Ba2PdCuBi2 (P-6m2) was studied in r2SCAN+rVV10, where its Ba 5d PDOS at EF (states/eV/Ba atom) equals 0.14, its Pd 4d PDOS at EF (states/eV/Pd atom) equals 0.23, its Cu 3d PDOS at EF (states/eV/Cu atom) equals 0.10, its Bi 6s PDOS at EF (states/eV/Bi atom) equals 0.011 and its Bi 6p PDOS at EF (states/eV/Bi atom) equals 0.39. Within r2SCAN + SOC, holes in Tm2O2S (P-3m1, no. 164) is found to have a 900 K Seebeck coefficient when doped to 1e+18 carriers per cubic centimeter of 724 μV K⁻¹, a 900 K Seebeck coefficient when doped to 1e+19 carriers per cubic centimeter of 526 μV K⁻¹, a 900 K Seebeck coefficient when doped to 1e+20 carriers per cubic centimeter of 330 μV K⁻¹ and a 900 K Seebeck coefficient when doped to 1e+21 carriers per cubic centimeter of 144 μV K⁻¹. Within r2SCAN, La2H4S (R-3m, no. 166) is found to have a root-mean-square displacement of La along one axis at 0 K of 0.033 Å, a root-mean-square displacement of H along one axis at 0 K of 0.146 Å and a root-mean-square displacement of S along one axis at 0 K of 0.052 Å. Ba2Hf3Nb4O18 (P21/c) was studied in r2SCAN, where its volume per atom equals 13.7 Å³ per atom.